Crystal	Space group	Functional	Result
Ga2Cd3SnO8	No. 8	DFT (PBEsol)	cell volume V (Z = 2) 356.2 Å³
AlRhZrO5	No. 61	r2SCAN meta-GGA	cell volume V (Z = 8) 656.0 Å³; volume per atom 10.25 Å³
Zr2Sb	No. 139	DFT (PBE)	cell volume V 273.1 Å³; number of formula units Z 4
SrCa2PuSe4	No. 10	r2SCAN+rVV10	cell volume V (Z = 1) 216.2 Å³
Li2ZnGeO4	Pmn21	r2SCAN meta-GGA	cell volume V 171.0 Å³; number of atoms in the cell 16
AlO2H	No. 166	r2SCAN meta-GGA	cell volume V (hexagonal axes) 91.44 Å³; number of atoms in the cell 12
Bi31CoO32Se16	No. 99	r2SCAN meta-GGA	cell volume V 1486 Å³; number of formula units Z 1
TaMnIr2	No. 123	r2SCAN meta-GGA	cell volume V (4 atoms) 59.20 Å³
RbSr2CmSn12O16	P3	r2SCAN meta-GGA	cell volume V (32 atoms) 604.5 Å³; volume per atom 18.89 Å³
CuAu-ordered InGaP2	-	PBEsol+D3(BJ)	cell volume V 89.07 Å³; number of formula units Z 1
La2Co2SiC	No. 71	r2SCAN meta-GGA	cell volume V (Z = 2) 220.7 Å³
La8CoGa3	P63mc	r2SCAN meta-GGA	cell volume V 693.1 Å³; number of atoms in the cell 24
CuInW2O8	No. 15	r2SCAN meta-GGA	cell volume V (Z = 4) 558.3 Å³
TiPdAuIn	F-43m	BEEF-vdW	cell volume V 287.1 Å³; number of atoms in the cell 16; volume per atom 17.94 Å³
Hg4FeSe5	No. 8	r2SCAN meta-GGA	cell volume V 1124 Å³; number of atoms in the cell 40; volume per atom 28.11 Å³
Sr4Nb3O10(PO4)	No. 1	r2SCAN meta-GGA	cell volume V (Z = 1) 300.5 Å³
Tb2Te3	No. 70	HSE06 hybrid DFT	cell volume V 2841 Å³; number of atoms in the cell 80; volume per atom 35.51 Å³
Zn4S3Se	No. 215	Stillinger-Weber (force field)	cell volume V (8 atoms) 166.5 Å³
Hg6S3SeTe2	No. 156	PET-OMAD-S (machine-learned potential)	cell volume V (12 atoms) 346.3 Å³
Hf2CN	P-3m1	DFT (PBEsol)	cell volume V 47.48 Å³; number of formula units Z 1
Zr3N4	No. 62	r2SCAN meta-GGA	cell volume V 347.8 Å³; number of formula units Z 4
InAlO3	No. 194	DFT-LDA	cell volume V 105.9 Å³; number of formula units Z 2; volume per atom 10.59 Å³
Zn2SnSb2Te	R3m	r2SCAN+rVV10	cell volume V (hexagonal axes, Z = 3) 542.7 Å³; volume per atom 30.15 Å³
YPt3As	No. 107	DFT (PBEsol)	cell volume V 179.3 Å³; number of formula units Z 2